Computed values

GeSi2As3 (space group No. 12)
functional: r2SCAN+rVV10
energy per unit area required to peel a layer from the bulk: 17.2 meV/Å^2
E_exfoliation: 57 meV per atom
single-layer ionization energy (IE): 5.67 eV
electron affinity of the monolayer: 3.74 eV

Ga2RaI6 (space group No. 146)
functional: r2SCAN+rVV10
energy per unit area required to peel a layer from the bulk: 9.9 meV/Å^2
E_exfoliation: 56 meV per atom
single-layer ionization energy (IE): 6.56 eV
electron affinity of the monolayer: 3.41 eV